{"formula": "C₈H₅F₃N₂", "sg": "P3₂", "xc": "r2SCAN+rVV10", "hole effective mass along the c axis [m₀]": 2.1}
{"formula": "Cs₃TlSe₂O₈", "sg": "P3̄m1", "xc": "DFT (r2SCAN)", "valence-band hole effective mass within the ab plane [m₀]": 2.5, "hole effective mass along the c axis [m₀]": 4.3}
{"formula": "SnCdTl₂Br₆", "sg": "R3", "xc": "r2SCAN+rVV10", "valence-band hole effective mass within the ab plane [m₀]": 0.93, "hole effective mass along the c axis [m₀]": 0.92}
{"formula": "KAsO₃", "sg": "Pbcn", "xc": "DFT (r2SCAN)", "m_h* (∥ a) [m₀]": 3.6}
{"formula": "C₁₄H₁₂F₂N₂O₃", "sg": "P1̄", "xc": "r2SCAN+rVV10", "m_h* at 14° from [11̄0] [m₀]": 9.5}
{"formula": "PuAg₂K₂Te₄", "sg": "C2/m", "xc": "r2SCAN+rVV10", "hole eff. mass (b direction) [m₀]": 0.41, "effective mass of holes at 5° to the a-axis [m₀]": 2.2, "hole effective mass at 5° from the normal to the ab plane [m₀]": 6.1}
{"formula": "LaTe2O5Br", "sg": "I4/mmm", "xc": "r2SCAN+rVV10", "valence-band hole effective mass within the ab plane [m₀]": 1.2, "hole effective mass along the c axis [m₀]": 6.5}
{"formula": "ordered MgI₀.₅Cl₁.₅", "sg": "P3̄m1", "xc": "r2SCAN+rVV10", "valence-band hole effective mass within the ab plane [m₀]": 1.6, "hole effective mass along the c axis [m₀]": 25}
{"formula": "C₁₈H₁₈N₄O₁₀S₂", "sg": "P1̄", "xc": "r2SCAN+rVV10", "m*_h (∥ [110]) [m₀]": 2.5, "effective mass of holes at 22° to the a-axis [m₀]": 20}
{"formula": "NaRhF4", "sg": "P21/c", "xc": "DFT (r2SCAN)", "hole effective mass along the c axis [m₀]": 5.0, "hole eff. mass (b direction) [m₀]": 17, "effective mass of holes normal to the (100) plane [m₀]": 28}
{"formula": "C₉H₁₀Cl₂N₂", "sg": "P1̄", "xc": "r2SCAN+rVV10", "m_h* at 18° from [011̄] [m₀]": 2.0, "m_h* (20° from c) [m₀]": 2.6, "effective hole mass along a direction tilted 3° from the normal to the b–c plane [m₀]": 3.2}
{"formula": "Cu₆La₁₂O₂₅", "sg": "C2", "xc": "DFT (r2SCAN)", "m_h* (8° from c) [m₀]": 1.3, "effective hole mass along a direction tilted 8° from the normal to the b–c plane [m₀]": 2.0, "hole eff. mass (b direction) [m₀]": 6.3}
{"formula": "W₂CoLa₂Sr₂O₁₂", "sg": "R3̄m", "xc": "r2SCAN+U", "valence-band hole effective mass within the ab plane [m₀]": 2.4}
{"formula": "Sm₂PmK₃Se₆", "sg": "C2/m", "xc": "r2SCAN+rVV10", "hole eff. mass (b direction) [m₀]": 0.52, "m_h* (∥ a) [m₀]": 0.53, "hole effective mass perpendicular to the ab plane [m₀]": 2.7}
{"formula": "Np₂Cs₂O₇", "sg": "C2/m", "xc": "DFT (r2SCAN)", "hole eff. mass (b direction) [m₀]": 7.1}
{"formula": "LiSr₂BeB₃O₈", "sg": "P2₁/c", "xc": "DFT (r2SCAN)", "effective mass of holes at 3° to the a-axis [m₀]": 8.8, "hole eff. mass (b direction) [m₀]": 25, "hole effective mass at 3° from the normal to the ab plane [m₀]": 44}
{"formula": "Co₄YBaO₇", "sg": "Cmc2₁", "xc": "r2SCAN+U", "m_h* (∥ a) [m₀]": 2.4, "hole effective mass along the c axis [m₀]": 5.4}
{"formula": "InZrF5", "sg": "C2/c", "xc": "DFT (r2SCAN)", "hole effective mass perpendicular to the ab plane [m₀]": 0.89, "hole eff. mass (b direction) [m₀]": 2.7, "m_h* (∥ a) [m₀]": 5.5}
{"formula": "Cs3Pu2ZrTe6", "sg": "C2/m", "xc": "r2SCAN+rVV10", "hole eff. mass (b direction) [m₀]": 17, "hole effective mass at 3° from the normal to the ab plane [m₀]": 30}
{"formula": "Rb₂POF₅", "sg": "I4mm", "xc": "DFT (r2SCAN)", "valence-band hole effective mass within the ab plane [m₀]": 5.3}
{"formula": "alpha-Tl₂TeO₃", "xc": "r2SCAN+rVV10", "hole eff. mass (b direction) [m₀]": 1.4, "m_h* (∥ a) [m₀]": 1.4, "hole effective mass along the c axis [m₀]": 1.6}
{"formula": "Nd₂H₂SeS", "sg": "P3̄m1", "xc": "DFT (r2SCAN)", "valence-band hole effective mass within the ab plane [m₀]": 0.23, "hole effective mass along the c axis [m₀]": 7.0}
{"formula": "VCa₂SrCl₈", "sg": "P2/m", "xc": "r2SCAN+U+rVV10", "hole effective mass along the c axis [m₀]": 23}
{"formula": "CuNaKSi₄O₁₀", "sg": "P1̄", "xc": "DFT (r2SCAN)", "effective mass of holes at 12° to the a-axis [m₀]": 7.0, "m_h* (14° from c) [m₀]": 29}